According to r²SCAN+D4, α-BiI (C2/m) has a net magnetic moment of 0.00 μB per formula unit.
According to r2SCAN meta-GGA, intermetallic Sr$_3$Al (Cmcm, no. 63) has a total spin moment of 0.23 μB/formula unit.